DFT results

| compound | space group | functional | result |
|---|---|---|---|
| Tl4VSe4 | I-42m | r2SCAN+rVV10 | mean Tl Bader volume 34.8 Å³; mean V Bader volume 11.8 Å³; mean Se Bader volume 38.6 Å³ |
| Y$_{3}$GaC | Imma, No. 74 | r²SCAN | mean Y Bader volume 17.3 Å³; mean Ga Bader volume 42.3 Å³; mean C Bader volume 19.6 Å³ |
| Ru2MoSi | P4/mmm | r²SCAN | mean Ru Bader volume 15.4 Å³; mean Mo Bader volume 13.8 Å³; mean Si Bader volume 9.1 Å³ |
| Rb$_{2}$TlGeBr$_{5}$ | Cmc2$_{1}$, No. 36 | r2SCAN+rVV10 | mean Rb Bader volume 28.6 Å³; mean Tl Bader volume 33.6 Å³; mean Ge Bader volume 19.4 Å³; mean Br Bader volume 38.9 Å³ |
| Ni$_{5}$Zn$_{2}$As | I4/mmm, No. 139 | r²SCAN | mean Ni Bader volume 11.0 Å³; mean Zn Bader volume 11.1 Å³; mean As Bader volume 14.1 Å³ |
| Ti$_{4}$AgC$_{3}$ | P6$_{3}$/mmc, No. 194 | r²SCAN | mean Ti Bader volume 8.9 Å³; mean Ag Bader volume 23.5 Å³; mean C Bader volume 12.8 Å³ |
| Tl$_{2}$CdBr$_{2}$Cl$_{2}$ | Ama2, No. 40 | r2SCAN+rVV10 | mean Tl Bader volume 30.3 Å³; mean Cd Bader volume 19.3 Å³; mean Br Bader volume 37.1 Å³; mean Cl Bader volume 30.3 Å³ |
| MgPt$_{3}$O$_{8}$ | R-3m, No. 166 | r2SCAN+rVV10 | mean Mg Bader volume 4.8 Å³; mean Pt Bader volume 12.3 Å³; mean O Bader volume 12.2 Å³ |
| C$_{12}$H$_{12}$BIN$_{8}$Pb | P-1, No. 2 | r2SCAN+rVV10 | mean Pb Bader volume 26.5 Å³; mean B Bader volume 1.4 Å³; mean C Bader volume 10.2 Å³; mean N Bader volume 13.2 Å³; mean H Bader volume 6.3 Å³; mean I Bader volume 59.3 Å³ |
| Ba2WO3F4 | Cc | r²SCAN | mean Ba Bader volume 23.3 Å³; mean W Bader volume 8.8 Å³; mean O Bader volume 14.3 Å³; mean F Bader volume 14.7 Å³ |
| TiTa$_{2}$W$_{2}$Mo$_{4}$ | C2/m, No. 12 | r²SCAN | mean Ti Bader volume 10.1 Å³; mean Ta Bader volume 15.3 Å³; mean W Bader volume 18.5 Å³; mean Mo Bader volume 17.0 Å³ |
| BaCa4Mg5 | P4/mmm | r²SCAN | mean Ba Bader volume 35.2 Å³; mean Ca Bader volume 18.6 Å³; mean Mg Bader volume 44.6 Å³ |
| Ce$_{2}$NpHfN$_{6}$ | P2$_{1}$/c, No. 14 | r²SCAN | mean Ce Bader volume 16.6 Å³; mean Np Bader volume 14.1 Å³; mean Hf Bader volume 10.5 Å³; mean N Bader volume 13.2 Å³ |
| Sr$_{3}$Al$_{2}$Sn$_{2}$ | Immm, No. 71 | r²SCAN | mean Sr Bader volume 22.6 Å³; mean Al Bader volume 23.2 Å³; mean Sn Bader volume 52.7 Å³ |
| Rb$_{5}$GaCl$_{6}$ | C2/m, No. 12 | r2SCAN+rVV10 | mean Rb Bader volume 28.5 Å³; mean Ga Bader volume 26.5 Å³; mean Cl Bader volume 38.3 Å³ |
| Hg$_{2}$BeTe$_{3}$ | Cmc2$_{1}$, No. 36 | r2SCAN+rVV10 | mean Hg Bader volume 28.6 Å³; mean Be Bader volume 3.1 Å³; mean Te Bader volume 39.6 Å³ |